BeInAlSe2S2 in C2, No. 5 / r²SCAN / unit cell volume 316.2 Å³ / number of atoms in the cell 14 / volume per atom 22.59 Å³
Cu2PdZn4 in I4/mmm / BEEF-vdW / unit cell volume (Z = 2) 217.6 Å³